With r²SCAN+U, we obtain for cubic Ba2TaMoO6 [#225] an elastic constant (C11) of 336 GPa, an elastic constant (C12) of 85.7 GPa and an elastic constant (C44) of 84.6 GPa.

Calculations on monoclinic La6SnS5 [#12] with r²SCAN+rVV10 yield an elastic constant (C11) of 130 GPa, an elastic constant (C12) of 41.4 GPa, an elastic constant (C13) of 59.5 GPa, an elastic constant (C22) of 131 GPa, an elastic constant (C23) of 59.3 GPa and an elastic constant (C33) of 112 GPa.

With r2SCAN, we obtain for tetragonal TiVW6 [#123] an elastic constant (C11) of 412 GPa, an elastic constant (C12) of 224 GPa, an elastic constant (C13) of 196 GPa, an elastic constant (C33) of 429 GPa, an elastic constant (C44) of 91.5 GPa and an elastic constant (C66) of 128 GPa.

Calculations on Ta2C [Pnma] with r2SCAN yield an elastic constant (C44) of 119 GPa, an elastic constant (C55) of 180 GPa and an elastic constant (C66) of 149 GPa.

With r2SCAN, we obtain for SrPd3Ag2 [P6/mmm] an elastic constant (C11) of 148 GPa, an elastic constant (C12) of 66.8 GPa, an elastic constant (C13) of 68.6 GPa, an elastic constant (C33) of 205 GPa and an elastic constant (C44) of 39.9 GPa.

With r2SCAN, we obtain for tetragonal Mg14AgIn [#123] an elastic constant (C11) of 70.0 GPa, an elastic constant (C12) of 18.3 GPa, an elastic constant (C13) of 41.2 GPa, an elastic constant (C33) of 45.1 GPa, an elastic constant (C44) of 30.9 GPa and an elastic constant (C66) of 18.7 GPa.

With r2SCAN, we obtain for orthorhombic LaCuMg2Se4 [#63] an elastic constant (C11) of 135 GPa, an elastic constant (C12) of 40.1 GPa, an elastic constant (C13) of 44.9 GPa, an elastic constant (C22) of 108 GPa, an elastic constant (C23) of 49.7 GPa and an elastic constant (C33) of 94.6 GPa.

With r2SCAN, we obtain for orthorhombic Y3Pd3Al [#63] an elastic constant (C11) of 128 GPa, an elastic constant (C12) of 78.5 GPa, an elastic constant (C13) of 87.1 GPa, an elastic constant (C22) of 127 GPa, an elastic constant (C23) of 75.8 GPa and an elastic constant (C33) of 104 GPa.